First-principles data

PBEsol+DMFT predicts that SrRu2O6 (space group P-31m) has a linear specific heat coefficient γ of 9.594 mJ/(mol K²). DFT (r2SCAN) predicts that BaCa₂Pt₉ (space group #166) has a ΔE_hull of 0.0 meV atom⁻¹, an E_coh per atom of 5.58 eV per atom, a DOS at EF of 0.46 per eV per atom, an unrenormalised electronic heat capacity coefficient of 13.0 mJ/(mol K²), a ρ of 14.41 g/cc and an energy of formation including the spin-orbit interaction of -0.770 eV per atom. PBEsol+DMFT gives Nb₂WSi₂ (space group #127) a linear specific heat coefficient γ of 7.270 mJ/(mol K²). DFT (r2SCAN) gives BiRh3O6 (space group Cmmm) a vibrational contribution to the entropy at 50 K of 14 J/(mol K), a vibrational contribution to the entropy at 100 K of 47 J/(mol K), a vibrational contribution to the entropy at 200 K of 121 J/(mol K), a vibrational contribution to the entropy at 298 K of 187 J/(mol K), a vibrational contribution to the entropy at 600 K of 336 J/(mol K) and a vibrational contribution to the entropy at 1000 K of 457 J/(mol K). DFT (r2SCAN) predicts that Sc₂Pd₄Zn₃ (space group #12) has a ΔE_hull of 7 meV atom⁻¹, an E_coh per atom of 3.94 eV per atom, a DOS at EF of 0.35 per eV per atom, an unrenormalised electronic heat capacity coefficient of 7.47 mJ/(mol K²) and a ρ of 8.48 g/cc. DFT (r2SCAN) predicts that LaRh₂Zn₃ (space group #191) has a ΔE_hull of 78 meV atom⁻¹, an E_coh per atom of 3.78 eV per atom, a DOS at EF of 0.49 per eV per atom, an unrenormalised electronic heat capacity coefficient of 6.96 mJ/(mol K²) and a ρ of 8.58 g/cc. PBEsol+DMFT predicts that Co₄Cu₅Ni (space group #10) (using the Co₄Pt₅Ni cell parameters) has a linear specific heat coefficient γ of 220.5 mJ/(mol K²). DFT (r2SCAN) gives C14 ScRu₂ a heat capacity Cv at 50 K of 20.4 J/(mol K), a heat capacity Cv at 100 K of 48.0 J/(mol K), a heat capacity Cv at 200 K of 66.0 J/(mol K), a heat capacity Cv at 298 K of 70.5 J/(mol K), a heat capacity Cv at 600 K of 73.8 J/(mol K) and a heat capacity Cv at 1000 K of 74.4 J/(mol K). DFT (r2SCAN) predicts that LiTa4O8 (space group Cm) has a ΔE_hull of 0.0 meV atom⁻¹, an E_coh per atom of 7.15 eV per atom, a DOS at EF of 0.13 per eV per atom, an unrenormalised electronic heat capacity coefficient of 4.0 mJ/(mol K²), a ρ of 9.18 g/cc and an energy of formation including the spin-orbit interaction of -2.832 eV per atom. DFT (r2SCAN) predicts that YFeRhSi2 (space group I-4m2) has a ΔE_hull of 29 meV atom⁻¹, an E_coh per atom of 5.57 eV per atom, a DOS at EF of 0.44 per eV per atom, an unrenormalised electronic heat capacity coefficient of 5.15 mJ/(mol K²) and a ρ of 6.40 g/cc. DFT (r2SCAN) gives Sr₂MgIr₃As₄ (space group #115) a ΔE_hull of 125 meV atom⁻¹, an E_coh per atom of 4.52 eV per atom, a DOS at EF of 0.48 per eV per atom, an unrenormalised electronic heat capacity coefficient of 11.4 mJ/(mol K²), a ρ of 9.09 g/cc and an energy of formation including the spin-orbit interaction of -0.701 eV per atom. r²SCAN+rVV10 predicts that amorphous Ge₀.₁₆Sb₀.₄₈Te₀.₃₆ (remark: a learned potential made the glass) has a S_vib(300 K) of 5.75 k_B per atom and a ZPE of 19.2 meV atom⁻¹. DFT (r2SCAN) gives Ni23B6 (space group Fm-3m) a ΔE_hull of 29 meV atom⁻¹, an E_coh per atom of 5.14 eV per atom, a DOS at EF of 0.74 per eV per atom, an unrenormalised electronic heat capacity coefficient of 50.5 mJ/(mol K²) and a ρ of 8.51 g/cc. PET-OMAD-S (machine-learned potential) gives SnPtO4 (space group P2/m) a lowest optical phonon frequency at Γ (imaginary shown as negative) of 149.6 cm⁻¹, an average linear CTE at 300 K of 5.262 ppm/°C, a heat-capacity-weighted average of the mode Grüneisen parameters at 300 K of 1.192, a molar heat capacity at constant pressure and 300 K of 110.82 J/(mol K) and an entropy at 298.15 K of 109.86 J/(mol K). r²SCAN+rVV10 predicts that Ag₆IrCl₁₂ (space group #148) has a ΔE_hull of 5 meV atom⁻¹, an E_coh per atom of 2.89 eV per atom, a DOS at EF of 0.49 per eV per atom, an unrenormalised electronic heat capacity coefficient of 21.7 mJ/(mol K²), a ρ of 4.93 g/cc and an energy of formation including the spin-orbit interaction of -0.670 eV per atom. DFT (r2SCAN) gives NaCN₂H (monosodium cyanamide) (space group #57) a vibrational contribution to the entropy at 50 K of 6.5 J/(mol K), a vibrational contribution to the entropy at 100 K of 26.5 J/(mol K), a vibrational contribution to the entropy at 200 K of 64.0 J/(mol K), a vibrational contribution to the entropy at 298 K of 93.0 J/(mol K), a vibrational contribution to the entropy at 600 K of 155.0 J/(mol K) and a vibrational contribution to the entropy at 1000 K of 207.5 J/(mol K). DFT (r2SCAN) predicts that Mg₃MnN₄ (space group #31) has a heat capacity Cv at 50 K of 11.2 J/(mol K), a heat capacity Cv at 100 K of 44.8 J/(mol K), a heat capacity Cv at 200 K of 105.6 J/(mol K), a heat capacity Cv at 298 K of 142.4 J/(mol K), a heat capacity Cv at 600 K of 181.6 J/(mol K) and a heat capacity Cv at 1000 K of 192.8 J/(mol K). DFT (r2SCAN) gives Ti₂Ni₂Pd (space group #127) a ΔE_hull of 0.0 meV atom⁻¹, an E_coh per atom of 5.05 eV per atom, a DOS at EF of 0.55 per eV per atom, an unrenormalised electronic heat capacity coefficient of 6.45 mJ/(mol K²) and a ρ of 7.86 g/cc. DFT (r2SCAN) predicts that Sc₄BiAsSe₂ (space group #10) has a ΔE_hull of 60 meV atom⁻¹, an E_coh per atom of 4.79 eV per atom, a DOS at EF of 0.48 per eV per atom, an unrenormalised electronic heat capacity coefficient of 8.96 mJ/(mol K²), a ρ of 5.84 g/cc and an energy of formation including the spin-orbit interaction of -1.490 eV per atom. r²SCAN, quasi-harmonic to first order, at constant pressure, with the electrons' part, if any gives VO (vanadium(II) oxide) (space group #59) a CP (r²SCAN, T = 300 K) of 39.8 J/(mol K). Measurements on VO (Fm-3m) find a heat capacity of 10.86 cal/(mol K) (298 K). DFT (r2SCAN) gives RhPdCu3 (space group Cm) a ΔE_hull of 69 meV atom⁻¹, an E_coh per atom of 4.26 eV per atom, a DOS at EF of 0.64 per eV per atom, an unrenormalised electronic heat capacity coefficient of 7.55 mJ/(mol K²) and a ρ of 10.43 g/cc. DFT (r2SCAN) predicts that Y₄IrGa₁₂ (space group #229) has a ΔE_hull of 18 meV atom⁻¹, an E_coh per atom of 4.05 eV per atom, a DOS at EF of 0.27 per eV per atom, an unrenormalised electronic heat capacity coefficient of 10.9 mJ/(mol K²), a ρ of 7.33 g/cc and an energy of formation including the spin-orbit interaction of -0.651 eV per atom. DFT (r2SCAN) gives Mg14CoNi (space group Amm2) a ΔE_hull of 91 meV atom⁻¹, an E_coh per atom of 2.02 eV per atom, a DOS at EF of 0.33 per eV per atom, an unrenormalised electronic heat capacity coefficient of 12.3 mJ/(mol K²) and a ρ of 2.37 g/cc. PBEsol+DMFT gives CaNiSi₂ (space group #63) a linear specific heat coefficient γ of 3.868 mJ/(mol K²).